First-principles data

cubic NiSiC in F-43m, No. 216 by GGA-PBEsol => cell volume 125.3 Å³, number of atoms in the cell 12, volume per atom 10.44 Å³
MgAg12Al3 in P4/mmm by r²SCAN => volume of the conventional unit cell (Z = 1) 269.8 Å³
ZrSnPtS6 in P-31c by SCAN+rVV10 => volume of the conventional unit cell (Z = 2) 397.5 Å³
orthorhombic BaSrZr2O6 in Pmn21, No. 31 by r²SCAN => unit cell volume 288.0 Å³, number of formula units Z 2, volume per atom 14.40 Å³
cubic CuPbBi in F-43m, No. 216 by HSE06 => unit-cell volume (12 atoms) 311.3 Å³
rhombohedral KLiAg3NBr2 in R3m, No. 160 by r²SCAN => unit cell volume (hexagonal axes, Z = 3) 526.2 Å³, volume per atom 21.93 Å³
triclinic Sr2In2Al2Te5Se3 in P1, No. 1 by GGA-PBEsol => unit cell volume (14 atoms) 442.2 Å³
hexagonal CoAg in P-6m2, No. 187 by GGA-PBEsol => cell volume (Z = 1) 27.62 Å³
cubic GdRhTe in F-43m, No. 216 by r²SCAN+rVV10 => conventional cell volume 276.5 Å³, number of atoms in the cell 12, volume per atom 23.04 Å³
Mo3Pb in Pm-3n by LDA => cell volume (Z = 2) 132.0 Å³
orthorhombic Pr3MnZn10 in Pmmm, No. 47 by GGA-PBE => unit cell volume (Z = 1) 287.4 Å³, volume per atom 20.53 Å³
Co3PdNi2 in P4/mmm by GGA-PBEsol => unit cell volume 67.22 Å³, number of atoms in the cell 6
B2 TiRu in Pm-3m by GGA-PBEsol => conventional cell volume (2 atoms) 28.23 Å³
rhombohedral Li2TaNbO6 in R3, No. 146 by GGA-PBEsol => unit cell volume (hexagonal axes) 314.8 Å³, number of formula units Z 3
orthorhombic LiCeOs2B8 in Amm2, No. 38 by r²SCAN => unit cell volume 240.0 Å³, number of formula units Z 2
rhombohedral Y3Pd2 in R-3, No. 148 by r²SCAN => conventional cell volume (hexagonal axes, Z = 9) 1103 Å³
orthorhombic YMn3Co2 in Cmmm, No. 65 by r²SCAN => cell volume 185.6 Å³, number of formula units Z 2
rhombohedral Cr2InC in R3m, No. 160 by r²SCAN => cell volume V (hexagonal axes, Z = 3) 147.8 Å³
Rb2LiPdF6 in I4/mmm by r²SCAN => unit-cell volume 285.4 Å³, number of formula units Z 2
orthorhombic Rb3Br2Cl in Immm, No. 71 by r²SCAN+rVV10 => conventional cell volume (Z = 2) 461.0 Å³
tetragonal TaNi6In in P4/mmm, No. 123 by MACE-MPA-0 (machine-learned potential) => volume of the unit cell 101.5 Å³, number of atoms in the cell 8
monoclinic Cs3RbBa4I12 in Pm, No. 6 by GGA-PBEsol => conventional cell volume 949.0 Å³, number of formula units Z 1, volume per atom 47.45 Å³
GeMoS2Cl4 in P312 by r²SCAN+rVV10 => unit cell volume 859.5 Å³, number of formula units Z 4, volume per atom 26.86 Å³
cubic Hf4C3N in Pm-3m, No. 221 by LDA => cell volume V 94.25 Å³, number of formula units Z 1, volume per atom 11.78 Å³
orthorhombic YAlGe in Cmcm, No. 63 by GGA-PBE => cell volume (Z = 4) 246.2 Å³, volume per atom 20.51 Å³
AlSiSe3 in P-31m by r²SCAN+rVV10 => unit-cell volume (Z = 2) 228.0 Å³
tetragonal SnSi3 in P-4m2, No. 115 by GGA-PBEsol => volume of the unit cell 92.90 Å³, number of formula units Z 1, volume per atom 23.22 Å³
tetragonal TlNi2S2 in I4/mmm, No. 139 by r²SCAN => unit-cell volume (Z = 2) 183.8 Å³, volume per atom 18.38 Å³
monoclinic C14H10CdO6 in P2/c, No. 13 by r²SCAN+rVV10 => unit-cell volume (62 atoms) 616.3 Å³
monoclinic SrCa2GeS4 in Cm, No. 8 by r²SCAN+rVV10 => cell volume V 384.8 Å³, number of formula units Z 2, volume per atom 24.05 Å³
cubic Ba2AuAs in Fm-3m, No. 225 by r²SCAN => conventional cell volume 508.5 Å³, number of atoms in the cell 16
Rb2MgBr2Cl2 in I4/mmm by PET-MAD-S 1.6 (machine-learned potential) => volume of the unit cell 431.7 Å³, number of formula units Z 2, volume per atom 30.84 Å³